Computed values

r2SCAN+rVV10 with HSE06 band edges predicts that Cr(110) deposited on LaPO$_4$(010) has an n-type barrier height of 2.93 eV.

r2SCAN+rVV10 predicts that CoSr$_3$C$_3$PN$_2$ (Pm) has a m$_e$* of 1.04 m_0.

r2SCAN+U predicts that the (11$\bar{1}$) surface of VTaO$_4$ (P2$_1$/c) (top layer O, then TaVO$_2$) has an energy of occupied surface states above the valence band maximum of 0.42 eV and a scalar surface stress ½ Tr f (positive if tensile) of 0.9 N/m.

r2SCAN+rVV10 with HSE06 band edges gives a substitutional tin impurity at the bismuth site in GaIn$_2$BiS$_6$ (P2$_1$/m) (under the most favorable growth conditions for the defect) a defect formation energy at the valence band maximum (q = +1) of -0.34 eV, a defect formation energy at the valence band maximum (q = 0) of 0.69 eV and a defect formation energy at the valence band maximum (q = -1) of 1.80 eV.